Simulation summary

crystal & space group & case & method & result \\
\hline
SrCoF₄ & I4₁/a & - & r²SCAN+U & Co 3d PDOS per atom integrated over occupied states 7.1; mean energy of the filled cobalt 3d states measured from the valence band edge -2.15 eV; F 2p PDOS per atom integrated over occupied states 5.8; mean energy of the filled fluorine 2p states measured from the valence band edge -3.43 eV \\
Ni3Te4 & R-3m & at 5 GPa & HISS & density of states N(E) averaged over approximately E_F ± 0.2 eV 0.475 states/eV per atom \\